LiZnPSe4 (I-4, no. 82) (T = 300 K) was studied in r2SCAN+rVV10, where its wavenumber below which vibrational modes carry 50% of the heat current equals 32 cm-1 and its wavenumber below which vibrational modes carry 90% of the heat current equals 72 cm-1. perovskite KCoF3 (Pm-3m, no. 221) was studied in r2SCAN+U, where its modulus of rigidity (G) equals 39.5 GPa, its tensile modulus equals 102 GPa, its Poisson ratio (ν) equals 0.29, its mass per unit volume equals 3.83 g/cm3, its B equals 82.3 GPa and its universal elastic anisotropy index equals 0.23. Measurements on it find a shear modulus of 36.92 GPa (cubic perovskite, 298 K, Hill average of measured single-crystal elastic constants, ultrasonic pulse), a Poisson's ratio of 0.294 (cubic perovskite, 298 K, Hill average of measured single-crystal elastic constants, ultrasonic pulse), a density of 3.821 g/cm³ (cubic perovskite, 298 K, X-ray density) and a bulk modulus of 76.49 GPa (perovskite, 298 K, isothermal, ultrasonic pulse). Within r²SCAN, Sr8Mg2Au (C2/m) is found to have a worst-axis ρ_0λ of 36.5 ×10⁻¹⁶ Ω m² and a spin polarisation of the current of -5 %. Within r²SCAN, Au4SiSb (P-1, no. 2) is found to have a density of states at the Fermi level with spin-orbit coupling of 0.28 per eV per atom. intermetallic NiRhZn3 (Cmcm, no. 63) was studied in r²SCAN, where its reflectivity for light of wavelength 450 nm equals 50 %, its reflectivity for light of wavelength 550 nm equals 57 %, its reflectivity for light of wavelength 633 nm equals 57 % and its reflectivity for light of wavelength 650 nm equals 58 %. Electrons in the conduction band of bismuth sulfide (Bi2S3) (C2/m, no. 12) was studied in HSE06 + spin-orbit coupling, where its Seebeck coefficient S at T = 900 K and doping concentration 1e+18 cm⁻³ equals -288 μV K⁻¹, its Seebeck coefficient S at T = 900 K and doping concentration 1e+19 cm⁻³ equals -298 μV K⁻¹ and its Seebeck coefficient S at T = 900 K and doping concentration 1e+20 cm⁻³ equals -139 μV K⁻¹. Within PBEsol, NiAs-type CrTe is found to have a resistivity at 300 K with current parallel to a of 45 μΩ-cm and a ρ (I ∥ c) at 300 K of 22 μΩ-cm. Measurements on it find a resistivity of 500 μΩ cm (B8_1 (NiAs type), 298 K). Within r2SCAN+rVV10, C14H10CdN6S2 (P-1, no. 2) is found to have a n(Cd 4d) per atom summed over filled states of 10, an occupied Cd 4d band centre relative to the VBM of -7.04 eV, a n(C 2p) per atom summed over filled states of 2.7, an occupied C 2p band centre relative to the VBM of -5.18 eV, a n(N 2p) per atom summed over filled states of 3.5 and an occupied N 2p band centre relative to the VBM of -3.83 eV. magnesium manganese oxide (Mg3Mn4O7) (Immm, no. 71) was studied in r2SCAN+U, where its volume equals 10.3 A^3/atom. Within r²SCAN, La3BeCrS7 (P63) is found to have a u_rms,∥c(La, 298 K) of 0.105 Å, an rms displacement of La perpendicular to c at 298 K of 0.088 Å, a u_rms,∥c(Be, 298 K) of 0.093 Å, an rms displacement of Be perpendicular to c at 298 K of 0.106 Å, a u_rms,∥c(Cr, 298 K) of 0.080 Å and an rms displacement of Cr perpendicular to c at 298 K of 0.079 Å. strontium yttrium silver selenide (Sr2YAgSe4) (P2/m, no. 10) was studied in PET-OMAD-S (machine-learned potential), where its Voigt–Reuss–Hill shear modulus equals 23.18 GPa, its Young's modulus (Voigt–Reuss–Hill average) equals 60.73 GPa, its ν_VRH equals 0.310, its isotropic aggregate V_P equals 3.933 km/s, its polycrystalline shear wave velocity equals 2.063 km/s and its θ_D from the mean sound velocity equals 231.2 K. Within r²SCAN, lithium gallium tungsten oxide (LiGaW2O8) (P2/c, no. 13) is found to have an ε(0) of 16.9. Within r²SCAN, Mg2Pt5Sn (Pbam) is found to have a worst-axis ρ_0λ of 45.0 ×10⁻¹⁶ Ω m². Within r2SCAN+rVV10, Ag4Te2SeS5 (Amm2, no. 38) is found to have a lightness (L*) of 64, a colour parameter a* of 0.00, a CIELAB b* of -4 and a metric chroma C*_ab of 4. Within r²SCAN, NaNS2O4F2 (P21/c) is found to have an elastic stiffness C44 of 11.2 GPa, an elastic stiffness C55 of 5.1 GPa, an elastic stiffness C66 of 7.4 GPa, an elastic stiffness C15 of 1.9 GPa, an elastic stiffness C25 of 0.4 GPa and an elastic stiffness C35 of -1.6 GPa. Within r2SCAN+rVV10, Cu3NbTe2S2 (Cmm2, no. 35) is found to have a B_0 of 43 GPa. calcium silver ruthenium fluoride (CaAg2RuF8) (P2/m, no. 10) was studied in r²SCAN, where its calculated rate of change of the minimum vertical gap with the natural logarithm of volume equals 0.49 eV, its d ln μ/d ln V of the magnetic moment μ equals 0.22 and its B equals 20.2 GPa. A Zn antisite on the Mo site in double perovskite Sr2ZnMoO6 (I4/m, no. 87) was studied in HSE06, where its (3-/2-) thermodynamic transition level above the valence band edge equals 1.65 eV, its (3-/2-) thermodynamic transition level below the conduction band edge equals 1.99 eV, its (4-/3-) thermodynamic transition level above the valence band edge equals 1.92 eV and its (4-/3-) thermodynamic transition level below the conduction band edge equals 1.73 eV. AuInSTe (R3m, no. 160) was studied in PBEsol+SOC (remark: doubtful: it includes the strain energy of another functional's geometry), where its ΔE_f equals -0.15 eV atom⁻¹. europium rhodium boride (EuRh3B2) (P6/mmm, no. 191) was studied in r²SCAN, where its ω_p equals 3.17 eV, its v_F,rms equals 3.88 ×10⁵ m/s, its figure of merit ρ_0λ equals 23.4 ×10⁻¹⁶ Ω m², its plasma frequency along the direction where it is lowest equals 2.74 eV, its ω_p,max equals 3.88 eV and its product of resistivity and electron mean free path along the most favourable axis equals 16.0 ×10⁻¹⁶ Ω m². Within r²SCAN, scandium iridium gallium germanide (Sc3IrGa3Ge2) (P-62m, no. 189) is found to have a nearest-neighbour Ir–Ga distance of 2.58 Å, a nearest-neighbour Ga–Ge distance of 2.59 Å and a nearest-neighbour Sc–Ir distance of 2.75 Å. intermetallic VRu5Ga4 (P4/mmm, no. 123) was studied in r²SCAN, where its worst-axis ρ_0λ equals 34.3 ×10⁻¹⁶ Ω m². Electrons in Sr7Hf(BO3)6 (R-3) was studied in r2SCAN + spin-orbit coupling, where its Seebeck coefficient S at T = 900 K and doping concentration 1e+18 cm⁻³ equals -603 μV K⁻¹, its Seebeck coefficient S at T = 900 K and doping concentration 1e+19 cm⁻³ equals -405 μV K⁻¹, its Seebeck coefficient S at T = 900 K and doping concentration 1e+20 cm⁻³ equals -215 μV K⁻¹ and its Seebeck coefficient S at T = 900 K and doping concentration 1e+21 cm⁻³ equals -62 μV K⁻¹. A F antisite on the O site in Ba5V3O12F apatite (lattice site 12i, frac. coords [0.09, 0.35, 0.58]) was studied in r2SCAN with HSE06 band edges (remark: further charges may be stable), where its zero-phonon line for hole capture in charge state 0 equals 3.84 eV, its Franck–Condon shift for hole capture at charge 0 equals 1.26 eV, its avg. phonon energy (h⁺ capture at q = 0) equals 70 meV, its S (Huang–Rhys, lower bound) for h⁺ capture at q = 0 equals 18.0, its classical NMP hole-capture barrier (initial charge state 0) equals 1.31 eV and its free-to-bound emission peak (radiative hole capture, initial q = 0) equals 2.57 eV. intermetallic Mg6ZnIn5 (P2/m, no. 10) was studied in r²SCAN, where its worst-axis ρ_0λ equals 11.5 ×10⁻¹⁶ Ω m². Within GW (G₀W₀@r2SCAN), K2NaBP2 (C2/m, no. 12) (start: r²SCAN) is found to have a calculated energy band gap of 3.19 eV. Within r²SCAN, V3GaN (Cmcm) is found to have a ⟨q_Bader⟩(V) of 0.97 e, a ⟨q_Bader⟩(Ga) of -1.13 e and a ⟨q_Bader⟩(N) of -1.78 e. Within r2SCAN with HSE06 band edges, substitutional Mo on the As site in TiAs2O7 (C2/c, no. 15) (remark: further charges may be stable) is found to have a zero-phonon line for hole capture in charge state 0 of 3.76 eV, a Franck–Condon shift for hole capture at charge 0 of 1.10 eV, an avg. phonon energy (h⁺ capture at q = 0) of 80 meV, a S (Huang–Rhys, lower bound) for h⁺ capture at q = 0 of 13.7, a classical NMP hole-capture barrier (initial charge state 0) of 1.61 eV and a free-to-bound emission peak (radiative hole capture, initial q = 0) of 2.66 eV. Within PBEsol, intermetallic TiTaRu2Al4 (P4mm, no. 99) is found to have a ΔE_f of -0.34 eV atom⁻¹. Within r2SCAN+rVV10, mercury chromium tantalum sulfide (Hg2CrTa2S6) (C2/m, no. 12) is found to have a calculated band-gap energy (incl. SOC) of 0.00 eV. cesium potassium aluminum fluoride (CsK2Al3F12) (R-3m, no. 166) was studied in r²SCAN, where its volume equals 14.9 A^3/atom. BeS (P42/mnm) (at 300 K) was studied in r²SCAN, where its κ_lat (a axis) equals 54 W/m-K, its LTC along the b-axis equals 54 W/m-K and its lattice part of the thermal conductivity along c equals 94 W/m-K.